We ran GGA-PBE on 2H-silicon carbide and found that its volume of the conventional unit cell (4 atoms) is 41.99 Å³.